formula & space group & functional & result \\
\hline
Zn2SnS4 & I-4 & DFT-r2SCAN & volume of the unit cell 313.5 Å³; number of atoms in the cell 14 \\
TaNb2Ru3GeSi2 & Amm2 & N12 & volume of the unit cell 266.3 Å³; number of formula units Z 2; volume per atom 14.79 Å³ \\